Calculated properties

| Crystal | Symmetry | Case | Functional | Remark | Result |
|---|---|---|---|---|---|
| tetragonal calcium scandium hafnium oxide (CaSc₂HfO₆) | P4/mmm | - | r2SCAN meta-GGA | - | mean atomic volume 12.4 Å^3/atom |
| (0 1 0)-oriented orthorhombic KCN surface | Pmmn | top layer KCN, then KCN, from the bulk band edges | HSE06 hybrid DFT | - | valence band maximum below the vacuum level 7.29 eV |
| hafnium zirconium oxide (HfZrO₄) | Pc | W_Hf-Y_Zr complex, chemically ordered alloy | r2SCAN meta-GGA | some electrons of W_Hf–Y_Zr(-7) may be the host's own; W_Hf–Y_Zr(-7) may not be converged | metastable charge-state transition level (6-/7-) referenced to the VBM 4.55 eV |
| tetragonal potassium iridium oxide (K₄IrO₅) | I4 | - | HSE06 hybrid DFT | - | calculated E_gap 2.39 eV |